Simulation summary

| crystal | space group | system | theory | median lifetime (heat carriers along the worst direction) [ps] |
|---|---|---|---|---|
| dicopper sulfate (Cu2SO4) | C2/c | at 300 K | r²SCAN | 3.3 |